Simulation summary

formula	space group	functional	result
Ti2NiAl8	P4/mmm	MACE-MPA-0 (machine-learned potential)	unit cell volume (11 atoms) 167.6 Å³
HgC4N2H4Br2	C2/m	r2SCAN+D4	unit cell volume 372.8 Å³; number of formula units Z 2; volume per atom 14.34 Å³
BaCaCuN	Cmcm	PET-OMat-S (machine-learned potential)	unit cell volume (Z = 4) 385.8 Å³; volume per atom 24.11 Å³
Pt3Co5Pd2	P3m1	PET-OMat-S (machine-learned potential)	unit cell volume 134.8 Å³; number of formula units Z 1; volume per atom 13.48 Å³
SbB3O6	C2	r2SCAN meta-GGA	unit cell volume (Z = 2) 220.8 Å³
PtGe	P63/mmc	MACE-MPA-0 (machine-learned potential)	unit cell volume 70.09 Å³; number of formula units Z 2; volume per atom 17.52 Å³
Y2RuSi	Amm2	vdW-DF3-opt2	unit cell volume 171.6 Å³; number of formula units Z 2
Li2PbGeSe2S2	Fmm2	AM05	unit cell volume 701.7 Å³; number of formula units Z 4; volume per atom 21.93 Å³
WC-type VN	-	DFT (PBE)	unit cell volume (Z = 1) 17.24 Å³
B2 TiNi	Pm-3m	SevenNet-l3i5 (machine-learned potential)	unit cell volume (2 atoms) 27.08 Å³
TiMoS4	P-1	rVV10	unit cell volume (6 atoms) 112.8 Å³; volume per atom 18.81 Å³
WCu2Ag	P4/mmm	DFT (PBEsol)	unit cell volume 55.10 Å³; number of formula units Z 1
Pb2Ag2SeTeF2	P4mm	HSE06 hybrid DFT	unit cell volume (Z = 1) 173.0 Å³
SnSTe	P-3m1	optB88-vdW	unit cell volume (6 atoms) 170.5 Å³
LiBiS3	R-3c	DFT (PBEsol)	unit cell volume (hexagonal axes) 648.8 Å³; number of formula units Z 6
CsBrF2	Pnnm	DFT (PBEsol)	unit cell volume 218.8 Å³; number of atoms in the cell 8